{"formula": "V2Ir3", "sg": "I4/mmm", "xc": "PET-OMat-S (machine-learned potential)", "cell volume V [Å³]": 144.0, "number of atoms in the cell": 10, "volume per atom [Å³]": 14.40}
{"formula": "Te3Cl2", "sg": "P2/c, #13", "xc": "r²SCAN+D4", "cell volume V (Z = 2) [Å³]": 352.2}
{"formula": "C4H6K2MoO11", "sg": "P21", "xc": "r²SCAN+U+rVV10", "cell volume V (Z = 2) [Å³]": 553.9}
{"formula": "IrNi", "sg": "P4/mmm, #123", "xc": "N12", "cell volume V (2 atoms) [Å³]": 24.62, "volume per atom [Å³]": 12.31}
{"formula": "LiCa2NS", "sg": "P4/mmm, #123", "xc": "WC", "cell volume V [Å³]": 86.17, "number of atoms in the cell": 5}
{"formula": "Zr3CN2", "sg": "C2/m", "xc": "PET-OMat-S (machine-learned potential)", "cell volume V [Å³]": 149.4, "number of atoms in the cell": 12, "volume per atom [Å³]": 12.45}
{"formula": "Zr2ON2", "sg": "C2/m, #12", "xc": "r2SCAN", "cell volume V [Å³]": 365.4, "number of atoms in the cell": 30}
{"formula": "ordered Hg0.8Zn0.2S", "sg": "I-4m2, #119", "xc": "Stillinger-Weber (force field)", "cell volume V [Å³]": 479.1, "number of atoms in the cell": 20, "volume per atom [Å³]": 23.95}
{"formula": "TlPaO3", "sg": "Pm-3m", "xc": "r2SCAN", "cell volume V (Z = 1) [Å³]": 83.90, "volume per atom [Å³]": 16.78}
{"formula": "ZrTi4N5", "sg": "C2/m", "xc": "PET-MAD-S 1.6 (machine-learned potential)", "cell volume V [Å³]": 202.1, "number of formula units Z": 2, "volume per atom [Å³]": 10.11}
{"formula": "AgAlTe2", "sg": "I-42d", "xc": "SCAN", "cell volume V (16 atoms) [Å³]": 484.0}
{"formula": "Nb3Mo3Ni2", "sg": "P4mm", "xc": "PBEsol", "cell volume V [Å³]": 119.9, "number of atoms in the cell": 8, "volume per atom [Å³]": 14.98}
{"formula": "ordered In0.375Ga0.5Al0.125As", "sg": "Pm, #6", "xc": "r2SCAN", "cell volume V [Å³]": 397.3, "number of atoms in the cell": 16}
{"formula": "C5H9N2O8Yb", "sg": "C2221, #20", "xc": "r²SCAN+rVV10", "cell volume V (100 atoms) [Å³]": 995.0}
{"formula": "Hf2Au3Ga3", "sg": "Amm2", "xc": "RPBE", "cell volume V (16 atoms) [Å³]": 295.3}
{"formula": "LaS", "sg": "P63/mmc, #194", "xc": "r2SCAN", "cell volume V (Z = 2) [Å³]": 105.0}